First-principles data

Task: estimate the DFT-r2SCAN result for R8 Si (space group R-3).
Answer: cell volume (hexagonal axes) 435.3 Å³, number of atoms in the cell 24 and volume per atom 18.14 Å³

Task: estimate the SevenNet-0 (machine-learned potential) result for Ta5N6 (space group P63/mcm).
Answer: cell volume 247.2 Å³, number of formula units Z 2 and volume per atom 11.24 Å³

Task: estimate the BLYP result for Na2TaNbO6 (space group R3).
Answer: cell volume (hexagonal axes, 30 atoms) 378.6 Å³

Task: estimate the DFT-PBEsol result for rock-salt YAs.
Answer: cell volume 190.0 Å³ and number of atoms in the cell 8

Task: estimate the DFT-r2SCAN result for Mg2ZnCd3Se3Te3 (space group Cm).
Answer: cell volume 722.2 Å³ and number of atoms in the cell 24

Q: What does MACE-MPA-0 (machine-learned potential) give for TbNi2Si2 (space group I4/mmm)?
A: The cell volume (Z = 2) is 152.6 Å³ and the volume per atom is 15.26 Å³.

Q: What does DFT-r2SCAN give for LaLuPt2 (space group Amm2)?
A: The cell volume is 184.0 Å³, the number of atoms in the cell is 8 and the volume per atom is 23.00 Å³.

Task: estimate the DFT-r2SCAN result for Sr3Zn4Al2 (space group C2/m).
Answer: cell volume (Z = 2) 449.6 Å³